We ran PET-OMAD-S (machine-learned potential) on In2Pt3S2 (R-3m) and found that its lowest optical-branch frequency at the BZ center (negative for an imaginary mode) is -31.17 cm⁻¹. When Hf2NSn (R-3m) (keeping the Ti2SnN lattice) is calculated with DFT-HSE06, the lowest optical-branch frequency at the BZ center (negative for an imaginary mode) is 123.1 cm⁻¹.